According to r2SCAN, NbNiZn2 (space group I4/mmm) has an energy above the convex hull of 87 meV per atom, a cohesive energy per atom of 3.67 eV per atom, a DOS at EF of 0.47 per eV per atom, a Sommerfeld parameter γ from the bare DOS at EF of 4.48 mJ/(mol K²) and a ρ_calc of 8.38 g/cm³. At the r2SCAN level, Co61P21Ta18 metallic glass (remark: a learned potential made the glass) shows a vibrational entropy at 300 K of 3.45 k_B per atom and a zero-point energy of 39.9 meV per atom. According to PBEsol+DMFT, CoIr2Si2 (space group P-3m1, #164) has a Sommerfeld coefficient γ of 3.240 mJ/(mol K²). At the PBEsol+DMFT at 600 K with a fixed double counting level, V2NiCuSi2 (space group Pmn21) (double counting: fixed, bands: pbesol, kelvin: 600) shows a minimum of the magnetic-ion character at the VBM and at the CBM (DMFT, 0 if gapless or if the gap is set by a wide band) of 0.00 % and an electronic heat capacity coefficient by DMFT of 12.6 mJ/(mol K²). At the r2SCAN level, ScZnGa5 (space group P4/mmm, #123) shows an energy above the convex hull of 89 meV per atom, a cohesive energy per atom of 3.02 eV per atom, a DOS at EF of 0.26 per eV per atom, a Sommerfeld parameter γ from the bare DOS at EF of 4.27 mJ/(mol K²) and a ρ_calc of 6.19 g/cm³. According to r2SCAN, TlCuF4 (space group I4/mcm, #140) has an energy above the convex hull of 73 meV per atom, a cohesive energy per atom of 3.44 eV per atom, a DOS at EF of 0.21 per eV per atom, a Sommerfeld parameter γ from the bare DOS at EF of 2.94 mJ/(mol K²), a ρ_calc of 6.93 g/cm³ and an E_form (SOC) of -1.827 eV per atom. According to PBEsol+DMFT, VCrW (space group I4mm, #107) has a Sommerfeld coefficient γ of 3.459 mJ/(mol K²). According to r2SCAN, harmonic, at constant volume, BiGa26N27 (space group Fm-3m, #225) has a Cv (r2SCAN, harmonic, T = 298 K) of 1080 J/(mol K). At the r2SCAN level, La3Pt2Au4 (space group C2/m, #12) shows an energy above the convex hull of 15 meV per atom, a cohesive energy per atom of 5.07 eV per atom, a DOS at EF of 0.54 per eV per atom, a Sommerfeld parameter γ from the bare DOS at EF of 11.43 mJ/(mol K²), a ρ_calc of 12.4 g/cm³ and an E_form (SOC) of -0.961 eV per atom. At the r2SCAN level, SrNb2O6 (space group C2/m) shows an entropy of lattice vibrations at 50 K of 13.5 J/(mol K), an entropy of lattice vibrations at 100 K of 49.5 J/(mol K), an entropy of lattice vibrations at 200 K of 124.2 J/(mol K), an entropy of lattice vibrations at 298 K of 186.3 J/(mol K), an entropy of lattice vibrations at 600 K of 319.5 J/(mol K) and an entropy of lattice vibrations at 1000 K of 428.4 J/(mol K). As measured, SrNb2O6 (P21/c) has a standard entropy of 173.9 J/(mol K) (298.15 K, low-temperature heat capacity). According to PBEsol+DMFT, a slab model of the (001) surface of CoPt (about 7 Å thick, with Pd for the outermost Pt) has a Sommerfeld coefficient γ of 64.48 mJ/(mol K²). At the r2SCAN level, Zr6RhSb2 (space group P-62m, #189) shows an energy above the convex hull of 0.0 meV per atom, a cohesive energy per atom of 5.70 eV per atom, a DOS at EF of 0.63 per eV per atom, a Sommerfeld parameter γ from the bare DOS at EF of 13.23 mJ/(mol K²), a ρ_calc of 7.58 g/cm³ and an E_form (SOC) of -0.737 eV per atom. According to r2SCAN, NiRuRh2 (space group I4/mmm, #139) has an energy above the convex hull of 64 meV per atom, a cohesive energy per atom of 5.40 eV per atom, a DOS at EF of 1.18 per eV per atom, a Sommerfeld parameter γ from the bare DOS at EF of 11.16 mJ/(mol K²) and a ρ_calc of 11.76 g/cm³. At the r2SCAN+U level, Mn3PaO8 (space group C2/m, #12) shows an energy above the convex hull of 158 meV per atom, a DOS at EF of 0.37 per eV per atom, a Sommerfeld parameter γ from the bare DOS at EF of 10.4 mJ/(mol K²), a ρ_calc of 6.11 g/cm³ and an E_form (SOC) of -2.344 eV per atom. At the PET-MAD, harmonic, at constant volume, on a structure that the potential relaxed and DFT didn't level, Ba2TiSiP4 (space group Fddd, #70) shows a harmonic vibrational heat capacity at T = 298 K using a machine-learning force field (MLFF) of 178.4 J/(mol K). At the PBEsol+DMFT level, Ba2CaRuSe6 (space group C2/m) shows a Sommerfeld coefficient γ of 2.77 mJ/(mol K²). At the r2SCAN level, Y3GaO (space group Pm-3m) shows an energy above the convex hull of 89 meV per atom, a cohesive energy per atom of 5.14 eV per atom, a DOS at EF of 0.54 per eV per atom, a Sommerfeld parameter γ from the bare DOS at EF of 6.35 mJ/(mol K²) and a ρ_calc of 5.68 g/cm³. At the PBEsol+DMFT level, the (110) face of Ta2WMn (space group Fm-3m, #225) (4.4 Å film) shows a Sommerfeld coefficient γ of 13.416 mJ/(mol K²). According to r2SCAN, Ba2IrPd3Sn4 (space group P-4m2, #115) has an energy above the convex hull of 19 meV per atom, a cohesive energy per atom of 4.33 eV per atom, a DOS at EF of 0.53 per eV per atom, a Sommerfeld parameter γ from the bare DOS at EF of 12.4 mJ/(mol K²), a ρ_calc of 8.65 g/cm³ and an E_form (SOC) of -0.666 eV per atom. At the r2SCAN level, CeGdAs (space group I4/mmm, #139) shows an energy above the convex hull of 0.0 meV per atom, a cohesive energy per atom of 4.79 eV per atom, a DOS at EF of 1.00 per eV per atom, a Sommerfeld parameter γ from the bare DOS at EF of 7.08 mJ/(mol K²) and a ρ_calc of 8.39 g/cm³. At the r2SCAN level, Au3Ge2 (space group P-1) shows an energy above the convex hull of 115 meV per atom, a cohesive energy per atom of 3.49 eV per atom, a DOS at EF of 0.30 per eV per atom, a Sommerfeld parameter γ from the bare DOS at EF of 3.55 mJ/(mol K²), a ρ_calc of 12.9 g/cm³ and an E_form (SOC) of 0.110 eV per atom. According to PBEsol+DMFT, Fe6Al2GaB6 (space group C2/m, #12) has a Sommerfeld coefficient γ of 79.08 mJ/(mol K²). At the PBEsol+DMFT level, Rh2Co12NiPt (space group I4/mmm, #139) shows a Sommerfeld coefficient γ of 199.2 mJ/(mol K²). According to r2SCAN, Pd-alloyed Ag3Sn (Pd site fraction 4/18 on the Ag sublattice) (remark: it fails the test of stability) has a relative volume change upon formation from the pure elements of -6.75 %, a formation energy (E_form) of -0.142 eV/atom and a formation energy relative to competing phases of 0.058 eV/atom.